DFT results

compound  symmetry  method  result
Ag3FrO2  P-3m1, #164  r2SCAN+rVV10 shifted to the HSE06 gap  calculated absorption onset relative to the band gap 0.23 eV; direct absorption onset at α = 10 μm⁻¹ 3.62 eV; 589 nm absorption coefficient due to k-conserving transitions 0.00 per μm; ideal PCE at 0.5 μm absorber thickness (direct transitions only) 7.1 %
ordered AgHg2In0.5Ga0.5Se4  Pm, #6  PET-OMat-S (machine-learned potential)  bulk modulus B_0 43 GPa